- cubic LiFeSb (F$\bar{4}$3m, no. 216): DFT-r2SCAN unit cell volume (Z = 4) 232.9 Å³
- monoclinic LiEuLuSe$_{3}$ (C2/m, no. 12): DFT-r2SCAN unit cell volume (Z = 4) 579.6 Å³